Simulation summary

Rn [Im-3m], at 1.5 GPa by HSE06+BSE → refractive index at 589 nm with excitons 1.909
CdF4Pb [P4/mmm] by HSE06+BSE → refractive index at 589 nm with excitons 1.886